Ge1 N3 Ti4 (P63/mmc, #194) was studied in DFT (r2SCAN), where its volume of the conventional unit cell (Z = 2) equals 177.4 Å³.

Within GFN1-xTB (tight binding), ordered Al0.375In0.125Ga0.5As (P3m1, #156) is found to have a volume of the unit cell (16 atoms) of 370.5 Å³.